{"compound": "Ni8Ga2P", "space_group": "Immm", "method": "r2SCAN", "lightness (L*)": 80, "colour parameter a*": 0.00, "CIE 1976 b* coordinate": 7, "CIE 1976 a,b chroma": 7}
{"compound": "tetragonal Cu2HgSnTe4", "space_group": "I-42m, No. 121", "system": "substitutional Ru impurity at the Sn site, substituted fraction x = 1/4", "method": "r2SCAN", "lattice parameter a [angstrom]": 6.228, "lattice parameter c [angstrom]": 12.17, "mean distance between the dopant and its 4 nearest neighbours [angstrom]": 2.543, "lattice volume change on a per-atom basis [%]": -2.560}
{"compound": "HfIr3/InGaAs2(001) Schottky junction", "method": "r2SCAN", "interface energy [J/m2]": 0.79}
{"compound": "V3Ru", "space_group": "Fm-3m", "method": "r2SCAN", "V 3d PDOS at EF (states/eV/V atom)": 0.48, "Ru 4d PDOS at EF (states/eV/Ru atom)": 0.26}
{"compound": "MnVP2O7", "space_group": "C2", "system": "at 300 K", "method": "r2SCAN+U", "a-axis lattice thermal conductivity of a single 100 nm grain [W m-1 K-1]": 2.1, "intragranular κ_lat along the b axis (grain size 100 nm) [W m-1 K-1]": 2.4, "phonon thermal conductivity in the c direction inside one 100 nm grain [W m-1 K-1]": 2.4}
{"compound": "hexagonal BaBiLi", "space_group": "P63/mmc, No. 194", "system": "under +5.4% shear between [0001] and [1-100]", "method": "MACE-MPA-0 (machine-learned potential)", "energy difference ΔE with respect to the unstrained lattice [meV/atom]": 6.547, "shear stress component [GPa]": 1.161}
{"compound": "cubic OSc3Zn", "space_group": "Pm-3m, No. 221", "system": "(110)-oriented surface, terminated by half a plane of Sc, with ScZnO beneath", "method": "r2SCAN", "outward displacement of the outermost Sc atoms relative to the slab centre [angstrom]": -0.35}
{"compound": "tetragonal Ag2CuNbTe4", "space_group": "P-42m, No. 111", "method": "r2SCAN+rVV10", "mass density [g/cm³]": 6.19, "energy relative to competing phases [meV/atom]": -1, "atomization energy per atom [eV atom⁻¹]": 3.69}
{"compound": "tetragonal cobalt monophosphide", "space_group": "I41md, No. 109", "method": "PBEsol+SOC", "electronic DOS in a window of about ±0.2 eV centered on the Fermi energy [states/eV per atom]": 0.836}
{"compound": "monoclinic Ag2Au6Sb", "space_group": "C2/m, No. 12", "method": "r2SCAN", "bare plasma frequency ωpl [eV]": 5.76, "root-mean-square Fermi velocity [×10⁵ m/s]": 8.54, "ρ0 × λ [×10⁻¹⁶ Ω m²]": 13.5, "smallest intraband plasma frequency [eV]": 5.73, "maximum Drude plasma frequency [eV]": 5.83, "ρλ product along the best axis [×10⁻¹⁶ Ω m²]": 13.1}
{"compound": "Mg5Ga3", "space_group": "Fmmm", "method": "r2SCAN", "E_f [eV atom⁻¹]": -0.09}
{"compound": "triclinic MnMo2O8Zn", "space_group": "P-1, No. 2", "system": "superlattice with a 2 + 2 repeat", "method": "HSE06", "largest atomic spin magnetic moment [μB]": 4.495}